We ran r2SCAN+U on Cs3Mn4P12O36 (Cm, monoclinic) and found that its energy above hull (E_hull) is 0.0 meV atom⁻¹ and its density is 3.20 g cm⁻³. We ran r²SCAN on MgIrB (P6222) and found that its density is 9.97 g cm⁻³, its energy relative to competing phases is 0 meV atom⁻¹, its cohesive energy E_c is 5.51 eV per atom and its electronic density of states at the Fermi level N(E_F) is 0.24 per eV per atom. We ran r²SCAN on the DyMgIn(21-31) surface (P-62m, hexagonal) and found that its surface energy γ is 1.2 J/m2. When AuAsO3 (C2/m, monoclinic) is calculated with r2SCAN with spin–orbit coupling (remark: The undoped crystal's own electrons and holes change the coefficient by 10 μV/K or more up to 10²⁰ per cm³ at 300 K, up to 10²⁰ at 600 K and up to 10²¹ at 900 K, and the second set's often at heavier doping and lower temperature too. Those values, of which some even have their sign reversed, hang on the overlap, and on giving electrons and holes the same relaxation time. r2SCAN can close a real gap. HSE06 gives these bands a gap of 0.30 eV), the intrinsic conductivity normalised by the relaxation time τ at 300 K is 4.9 ×10¹⁸ per Ω m s, the intrinsic conductivity normalised by the relaxation time τ at 600 K is 9.4 ×10¹⁸ per Ω m s and the intrinsic conductivity normalised by the relaxation time τ at 900 K is 14 ×10¹⁸ per Ω m s. We ran r²SCAN on RuSi (C2/m, monoclinic) and found that its spectral reflectance R(λ) at 450 nm is 49 %, its spectral reflectance R(λ) at 550 nm is 44 %, its spectral reflectance R(λ) at 633 nm is 41 % and its spectral reflectance R(λ) at 650 nm is 42 %. We ran r²SCAN on CoTi4Se8 (C2/m) and found that its electric field gradient V_zz at Co is 2.04 ×10²¹ V/m², its (V_xx − V_yy)/V_zz at the Co site is 0.07, its absolute value of the nuclear quadrupole coupling constant of cobalt is 20.8 MHz and its highest nuclear quadrupole resonance frequency of cobalt is 4.45 MHz. We ran PET-MAD-S 1.6+D3(BJ) (machine-learned potential) on KGaSn (P6_3/mmc, hexagonal) and found that its elastic stiffness coefficient c44 is 13.16 GPa, its VRH Poisson's ratio is 0.204, its polycrystalline longitudinal sound velocity is 3.639 km s⁻¹, its speed of sound (shear waves, polycrystal) is 2.219 km s⁻¹ and its Debye temperature from elastic constants is 230.4 K. We ran r²SCAN on TiRh4Zn3 (P4/mmm) and found that its plasma frequency is 4.54 eV, its root-mean-square Fermi velocity is 5.62 ×10⁵ m/s, its λ × ρ_0 is 14.0 ×10⁻¹⁶ Ω m², its ω_p,min is 4.38 eV, its highest plasma frequency ω_p in any direction is 4.61 eV and its ρλ along the most favorable axis is 13.4 ×10⁻¹⁶ Ω m². When a random alloy of Lu1.5Gd0.5O3 (Ia-3) is calculated with r²SCAN, the mixing enthalpy is 6.9 meV atom⁻¹, the regular-solution interaction parameter is 0.092 eV per shared site, the net spin magnetic moment per atom is 0.00 μB/atom, the density is 9.01 g cm⁻³ and the volume in excess of the Vegard's law prediction is 0.0 %. When LaTiAg6 (P3m1, trigonal) is calculated with r²SCAN, the volume per atom is 20 Å^3/atom. We ran r²SCAN on CaAuIn2 (Cmcm, orthorhombic) and found that its 1D u_rms(Ca) at 298 K is 0.112 angstrom, its 1D u_rms(Au) at 298 K is 0.104 angstrom and its 1D u_rms(In) at 298 K is 0.101 angstrom. We ran r2SCAN+rVV10 on CsBa3O(N3)2F3 (C2/m) and found that its theoretical bandgap energy is 3.1 eV. When holes in CaAs3 (P-1, triclinic) is calculated with r2SCAN with spin–orbit coupling (remark: The undoped crystal's own electrons and holes change the coefficient by 10 μV/K or more up to 10¹⁹ per cm³ at 300 K, up to 10²⁰ at 600 K and up to 10²⁰ at 900 K, and the second set's often at heavier doping and lower temperature too. Those values, of which some even have their sign reversed, hang on the overlap, and on giving electrons and holes the same relaxation time. r2SCAN can close a real gap), the (S²σ/τ)_max at T = 300 K is 8.5 ×10¹⁰ W/(m K² s), the (S²σ/τ)_max at T = 600 K is 22 ×10¹⁰ W/(m K² s) and the (S²σ/τ)_max at T = 900 K is 32 ×10¹⁰ W/(m K² s). When Na2MgCuH5 (Cmc2_1, orthorhombic) is calculated with r2SCAN with spin–orbit coupling, the magnitude of the valence-band spin splitting is 75 meV and the SOC-induced conduction-band spin splitting is 9 meV. We ran r2SCAN+rVV10 with HSE06 band edges on a hexagonal BN (0001)/Y6WO12 (10-11) stack and found that its valence band offset ΔE_v (positive if lower in Y6WO12) is 1.80 eV and its conduction band offset ΔE_c (positive if lower in Y6WO12) is 2.90 eV. When FeSe2 (Pa-3, cubic) is calculated with r²SCAN, the electron density-of-states effective mass is 0.33 mₑ, the effective density of states for electrons at T = 300 K is 4.9e+18 cm⁻³, the gap to the next-higher conduction band is 0.93 eV, the hole effective mass m_h* is 6.5 mₑ, the hole DOS mass m_dh is 19 mₑ and the effective density of states for holes at T = 300 K is 2.1e+21 cm⁻³. We ran r2SCAN with spin–orbit coupling on electrons in grumiplucite (Bi2HgS4) (C2/m) (remark: The undoped crystal's own electrons and holes change the coefficient by 10 μV/K or more up to 10¹⁸ per cm³ at 900 K, and the second set's often at heavier doping and lower temperature too. Those values hang on the gap, and on giving electrons and holes the same relaxation time. r2SCAN usually makes a gap too narrow. HSE06 gives these bands a gap of 1.35 eV) and found that its thermoelectric power at 600 K and a carrier density of 1e+18 cm⁻³ is -476 μV K⁻¹, its thermoelectric power at 600 K and a carrier density of 1e+19 cm⁻³ is -284 μV K⁻¹, its thermoelectric power at 600 K and a carrier density of 1e+20 cm⁻³ is -130 μV K⁻¹ and its thermoelectric power at 600 K and a carrier density of 1e+21 cm⁻³ is -20 μV K⁻¹. We ran HSE on KNaCu2Se2 (P-3m1) (-3% biaxial strain in the (0001) plane, other dimensions held) and found that its frequency of the lowest Γ-point optical mode (negative values denote imaginary frequencies) is 53.34 cm⁻¹. We ran r²SCAN on Ti2WFe (P4/mmm, tetragonal) and found that its plasma frequency is 4.79 eV, its root-mean-square Fermi velocity is 3.51 ×10⁵ m/s, its λ × ρ_0 is 8.32 ×10⁻¹⁶ Ω m², its ω_p,min is 2.73 eV, its highest plasma frequency ω_p in any direction is 5.54 eV and its ρλ along the most favorable axis is 6.23 ×10⁻¹⁶ Ω m². When ordered In0.75Ga0.25As (Amm2, orthorhombic) ((001) in-plane biaxial strain of +1.5%) is calculated with GGA-PBEsol, the energy relative to the unstrained structure is 3.533 meV atom⁻¹ and the average in-plane stress (tensile positive) is 1.351 GPa. When Cu on Zn's site in wurtzite ZnS (P63mc) (in the growth that favours it most) is calculated with r2SCAN with HSE06 band edges (remark: further charges may be stable), the formation energy (E_F = E_g/2) is 0.04 eV. When Ta2O5-Al2O3-GeO2 glass (37.4 mol% GeO2 and 21.1 mol% Al2O3, balance Ta2O5) is calculated with r2SCAN+rVV10 (remark: a learned potential made the glass; this method failed its lab check; its conductivities tend to be low), the harmonic (Allen-Feldman) thermal conductivity at 100 K is 0.348 W/(m K), the harmonic (Allen-Feldman) thermal conductivity at 150 K is 0.468 W/(m K), the harmonic (Allen-Feldman) thermal conductivity at 200 K is 0.554 W/(m K), the harmonic (Allen-Feldman) thermal conductivity at 250 K is 0.618 W/(m K), the harmonic (Allen-Feldman) thermal conductivity at 400 K is 0.732 W/(m K) and the harmonic (Allen-Feldman) thermal conductivity at 500 K is 0.772 W/(m K). When Ti5Ru6Al (Immm, orthorhombic) is calculated with r²SCAN, the electron occupation of the 3d subshell per titanium atom is 2.7, the E_F-referenced center of mass of the occupied Ti 3d partial DOS is -2.44 eV, the electron occupation of the 4d subshell per ruthenium atom is 7.4, the E_F-referenced center of mass of the occupied Ru 4d partial DOS is -2.60 eV, the electron occupation of the 3p subshell per aluminum atom is 2.3 and the E_F-referenced center of mass of the occupied Al 3p partial DOS is -3.37 eV. When Y3Fe2Al3O12 (Ia-3d, cubic) is calculated with r2SCAN+U, the nearest-neighbour Al–O distance is 1.77 angstrom, the nearest-neighbour Fe–O distance is 2.03 angstrom and the nearest-neighbour Y–O distance is 2.33 angstrom. When electrons in MgSnAsP (I212121) is calculated with HSE06 with spin–orbit coupling, the thermoelectric power at 900 K and a carrier density of 1e+18 cm⁻³ is -438 μV K⁻¹, the thermoelectric power at 900 K and a carrier density of 1e+19 cm⁻³ is -261 μV K⁻¹ and the thermoelectric power at 900 K and a carrier density of 1e+20 cm⁻³ is -183 μV K⁻¹. When ZrSiC2 (P3m1, trigonal) is calculated with RPA@r2SCAN, the heat of formation is 0.0 eV per atom. We ran r2SCAN with spin–orbit coupling on Fr2RbInI6 (Fm-3m, cubic) and found that its magnitude of the valence-band spin splitting is 0.00 meV, its valence-band spin-splitting strength α_v is 0.00 eV Å, its SOC-induced conduction-band spin splitting is 0.00 meV and its conduction band spin splitting parameter α_c is 0.00 eV Å. When Sr2AlNbO6 (Fm-3m, cubic) is calculated with r2SCANh, the volume per atom is 12 Å^3/atom. When conduction electrons in Ag2S (Cmcm, orthorhombic) is calculated with HSE06 with spin–orbit coupling, the thermoelectric power at 600 K and a carrier density of 1e+18 cm⁻³ is -503 μV K⁻¹, the thermoelectric power at 600 K and a carrier density of 1e+19 cm⁻³ is -308 μV K⁻¹, the thermoelectric power at 600 K and a carrier density of 1e+20 cm⁻³ is -143 μV K⁻¹ and the thermoelectric power at 600 K and a carrier density of 1e+21 cm⁻³ is -73 μV K⁻¹. We ran r²SCAN on Ca2GaAl3O8 (Pm) and found that its modulus of rigidity (G) is 93 GPa and its modulus of elasticity in tension is 234 GPa. When antiperovskite Fe3CuN is calculated with r²SCAN, the volume per atom is 11 Å^3/atom. When Cu6Zn2Al (Cmmm, orthorhombic) is calculated with r²SCAN, the net magnetic moment μ is 0.0 μB/atom.